Compound	Method	Result
1L-HfSSe/1L-SnS	r2SCAN+rVV10	E_bind 17.31 meV/Å^2; interlayer distance 3.345 angstrom; interlayer dipole step 0.226 eV
phosphorene on Bi2Te3	r2SCAN+rVV10	E_bind 16.6 meV/Å^2; interlayer distance 3.49 angstrom; interlayer dipole step 0.0381 eV
BiTeBr on PbFI	r2SCAN+rVV10	E_bind 9.27 meV/Å^2; interlayer distance 3.62 angstrom
1L-MgI2/1L-InSe	r2SCAN+rVV10	E_bind 9.99 meV/Å^2; interlayer distance 3.66 angstrom; interlayer dipole step -0.0824 eV
1L-MoSi2N4/1L-MoSTe	r2SCAN+rVV10	E_bind 19.17 meV/Å^2; interlayer distance 3.604 angstrom; interlayer dipole step -0.132 eV
1L-Sb2Te2Se/1L-PtS2	r2SCAN+rVV10	E_bind 15.54 meV/Å^2; interlayer distance 3.419 angstrom; interlayer dipole step -0.237 eV
Mo0.25W0.75S2 on WSe2	r2SCAN+rVV10	E_bind 17.73 meV/Å^2; interlayer distance 3.50 angstrom; interlayer dipole step 0.02 eV